In2AsSb (space group Ima2) was studied in PET-OMat-S (machine-learned potential), where its relative energy vs. R3m ordering equals -1.893 meV atom⁻¹.